When Mn2GeO6 in P42/mnm (transition: Néel) is calculated with r2SCAN+U fit to orders, Monte Carlo, the Néel temperature by the fit to orders is 46 K.

We ran r2SCAN+rVV10 on FeO$_{2}$H in Pm and found that its density is 4.03 g/cm³, its energy above competing phases is 120 meV/atom and its cohesive energy is 4.60 eV/atom. Experimentally, FeO2H (goethite (α), Pnma) has a density of 4.28 g/cm³.

We ran DFT-PBEsol on Cu3Sn in P63/mmc and found that its density of states within about 0.4 eV of the Fermi level is 0.274 states/eV per atom.

We ran DFT (r2SCAN) on Ga$_{4}$Mg$_{7}$B$_{12}$ in R3m (spin-restricted) and found that its volume is 11.3 Å³/atom.